First-principles data

crystal & space group & case & functional & remark & result & experiment \\
\hline
Al2CO & R-3m & at 3 GPa & r2SCAN & doubtful & κ$_{L}$ along the c axis at 300 K 16.57 W/m·K & - \\
magnesium zinc telluride Mg$_{3}$ZnTe$_{4}$ & I$\bar{4}$2m & - & r2SCAN & - & highest principal lattice thermal conductivity (LTC) at 300 K from an r2SCAN phonon BTE calculation 12.45 W/m·K & - \\
gadolinium lutetium oxide Gd$_{5}$Lu$_{3}$O$_{12}$ & I2$_{1}$2$_{1}$2$_{1}$ & neutral missing gadolinium atom, 4b position, fractional coordinates (0.25, 0.97, 0), gadolinium-rich conditions & r2SCAN & - & ΔE$_{f}$ without atomic relaxation 14.80 eV; Δμ$_{tot}$ 6 Bohr magnetons & - \\
lanthanum(III) selenide (La$_{2}$Se$_{3}$) & Pnma & - & N12 & - & volume 27.3 A^3/atom & - \\
K2CdPb & Cmcm & electrons & HSE06 + SOC & - & (S²σ/τ)_max at T = 300 K 10 ×10¹⁰ W/(m K² s); (S²σ/τ)_max at T = 600 K 28 ×10¹⁰ W/(m K² s); (S²σ/τ)_max at T = 900 K 45 ×10¹⁰ W/(m K² s) & - \\
Ba2BiSb2 & P4/mbm & - & r2SCAN+rVV10 & - & number of electrons in occupied 5s states per Sb atom 1.8; centre of gravity of the occupied Sb 5s states with respect to the Fermi energy -9.18 eV; number of electrons in occupied 5p states per Sb atom 4.1; centre of gravity of the occupied Sb 5p states with respect to the Fermi energy -2.55 eV & - \\
CuIrS2 & R-3m & (11-20) surface, 10.7 Å film & r2SCAN & - & surface EA 4.91 eV & - \\
CsFeS$_{2}$O$_{8}$ & P$\bar{3}$m1 & - & r2SCAN+U & - & principal EFG component V$_{zz}$ at the Cs site 3.46 ×10²¹ V/m²; cesium electric field gradient (EFG) asymmetry parameter 0.00; magnitude of the Cs quadrupole coupling constant 0.287 MHz; frequency of the uppermost Cs NQR line 0.061 MHz; principal EFG component V$_{zz}$ at the Fe site 1.20 ×10²¹ V/m²; iron electric field gradient (EFG) asymmetry parameter 0.03 & - \\
intermetallic RhPdZnAl & P4mm & external pressure of 12 GPa & rSCAN & - & electronic DOS in a window of about ±0.2 eV centered on the Fermi energy 0.269 states/eV per atom; mean Fermi velocity ⟨v$_{F}$⟩ 6.576 10⁵ m/s & - \\
cesium mercury gold selenide CsHgAuSe$_{2}$ & Cmme & - & r2SCAN+rVV10 shifted to the HSE06 gap & - & RI at 589 nm (along a) 2.81; index of refraction along b at a wavelength of 589 nm 2.86; n (E ∥ c, λ = 589 nm) 2.88 & - \\
CsPmMnBr6 & P312 & - & r2SCAN+U+rVV10 & - & Mn–Br nearest-neighbor distance 2.71 Å; Pm–Br nearest-neighbor distance 2.87 Å; Cs–Br nearest-neighbor distance 3.56 Å & - \\
Ba3Al2F12 & Pnnm & S on F's site, site 4g at 0.04 0.86 0, in the growth that favours it most & r2SCAN with HSE06 band edges & further charges may be stable & defect formation energy of the +3 charge state for E$_{F}$ at the valence band edge -5.80 eV; defect formation energy of the +2 charge state for E$_{F}$ at the valence band edge -3.92 eV; defect formation energy of the 0 charge state for E$_{F}$ at the valence band edge 1.95 eV; defect formation energy of the -1 charge state for E$_{F}$ at the valence band edge 6.90 eV & - \\
cubic Laves phase cerium dialuminide & - & - & PBE0 & - & Ce spin moment 1.13 Bohr magnetons & ordered moment = 0.53 μB (for Ce) \\
Ag(100) [Fm$\bar{3}$m] deposited on OsP$_{2}$(101) [Pnnm] & - & - & r2SCAN+rVV10 with HSE06 band edges & this method failed a lab check: a barrier's change between two metals on one substrate & barrier height Φ$_{Bn}$ 0.896 eV; barrier height Φ$_{Bp}$ 0.481 eV & - \\
Mg2ZnGa8 & P4/mmm & - & r2SCAN & - & N_3d(E$_{F}$) of Zn in states/(eV·Zn atom) 0.014; N_4s(E$_{F}$) of Ga in states/(eV·Ga atom) 0.11; N_4p(E$_{F}$) of Ga in states/(eV·Ga atom) 0.28 & - \\
intermetallic BaPd$_{2}$InAl & P4/nmm & - & r2SCAN & - & worst-axis ρ$_{0λ}$ 35.4 ×10⁻¹⁶ Ω m² & - \\
hafnium zirconium oxide Hf$_{3}$ZrO$_{8}$ & P1 & niobium dopant on a hafnium site, site 1a: 0 0.5 0.44 & r2SCAN with HSE06 band edges & - & Franck-Condon shift d$_{FC}$ for capture of a hole by a center of charge 0 0.89 eV; average vibrational quantum for hole capture by a center of charge 0 74 meV; lower-bound estimate of the Huang–Rhys parameter S for hole trapping in charge state 0 11.9; peak emission energy E$_{em}$ for hole capture at charge 0 (if radiative) 2.86 eV; photoluminescence linewidth at 300 K for recombination of a valence-band hole with the defect in charge state 0 0.64 eV & - \\
LiK$_{3}$As$_{2}$O$_{7}$ & C222$_{1}$ & - & r2SCAN & - & distance to the convex hull 0.0 meV per atom; E$_{coh}$ per atom 4.17 eV atom⁻¹; mass per unit volume 3.15 g/cm3 & - \\
hafnium nitride Hf$_{11}$N$_{12}$ & P$\bar{1}$ & (2$\bar{3}$0) slab & r2SCAN & on (2−30), with the saddle 0.85 eV below the gas & E$_{a}$(H$_{2}$O(g) dissociative adsorption, r2SCAN) 0.00 eV & - \\
indium aluminum selenide In$_{2}$AlSe$_{4}$ & I$\bar{4}$ & -0.75% biaxial strain parallel to (001) & MGGAC & - & electronic DOS in a window of about ±0.2 eV centered on the Fermi energy 0.350 states/eV per atom & - \\
intermetallic Ca$_{4}$Cu$_{2}$Au$_{5}$ & P2/m & - & r2SCAN & - & g(E$_{F}$) 0.32 per eV per atom & - \\
intermetallic LuRhAl & Pnma & - & r2SCAN & - & root mean square electron velocity on the Fermi surface 0.45 ×10⁶ m/s; logarithmic moment ω$_{ln}$ of the Eliashberg function 12 meV; coupling-weighted RMS phonon energy 17 meV; λ⟨(ħω)²⟩ 130 meV²; phonon energy at which the cumulative electron-phonon coupling λ(ω) reaches half its total 12 meV; maximum phonon energy 38 meV & - \\
barium arsenate (Ba$_{3}$(AsO$_{4}$)$_{2}$) & R$\bar{3}$m & (0001) slab, top layer Ba, then 3 O & r2SCAN & - & surface energy γ 0.51 J/m2 & - \\
intermetallic Sc$_{3}$Pd$_{2}$Pt & P4/mmm & - & MACE-MPA-0 (machine-learned potential) & - & lowest Γ-point phonon frequency excluding acoustic modes (imaginary reported as negative) 62.98 cm⁻¹ & - \\
intermetallic BaNi & P6$_{3}$/mmc & - & r2SCAN & the magnetic order is undecided & magnetic moment per atom 0.00 μB per atom & - \\
zirconium niobium aluminum carbide Zr$_{2}$Nb$_{4}$Al$_{3}$C$_{3}$ & C2/c & - & r2SCAN & - & plasma energy 2.56 eV; √⟨v_F²⟩ 3.16 ×10⁵ m/s; interconnect figure of merit ρλ 26.1 ×10⁻¹⁶ Ω m²; minimum plasma frequency 1.87 eV; ħω_p (max) 2.99 eV; product of bulk resistivity and mean free path (ρ$_{0λ}$) along the optimal axis 20.6 ×10⁻¹⁶ Ω m² & - \\
CdNaPS$_{4}$(100) surface & I$\bar{4}$ & 9.6 Å thick film & r2SCAN & - & E$_{vac}$ − E$_{VBM}$ 6.13 eV & - \\
C$_{12}$H$_{14}$Cl$_{2}$N$_{4}$Pd$_{2}$ & P2$_{1}$/c & - & r2SCAN+rVV10 shifted to the HSE06 gap & - & principal refractive index at 589 nm (axis inclined 38° to c) 2.01; index of refraction along b at a wavelength of 589 nm 2.45; n(589 nm) at 43° from the a axis 3.70 & - \\
zirconium titanium carbide ZrTi$_{2}$C$_{3}$ & I4/mmm & (110) slab, 8.9 Å thick film & HISS & doubtful: it includes the strain energy of another functional's geometry & surface energy γ 1.70 J/m2 & - \\
Yb$_{2}$O$_{2}$CN$_{2}$ & P$\bar{3}$m1 & - & r2SCAN & - & number of electrons in occupied 5d states per Yb atom 1.2; occupied Yb 5d band centre relative to the VBM -3.57 eV; number of electrons in occupied 4f states per Yb atom 13; occupied Yb 4f band centre relative to the VBM -1.78 eV; number of electrons in occupied 2p states per C atom 1.9; occupied C 2p band centre relative to the VBM -5.03 eV & - \\
intermetallic Ni$_{14}$RhGa & Amm2 & - & r2SCAN & - & E$_{form}$ -0.04 eV atom⁻¹ & - \\
lithium aluminate (LiAlO$_{2}$) & I$\bar{4}$2d & - & MACE-MPA-0+D3(BJ) (machine-learned potential) & - & lowest Γ-point phonon frequency excluding acoustic modes (imaginary reported as negative) 287.5 cm⁻¹ & - \\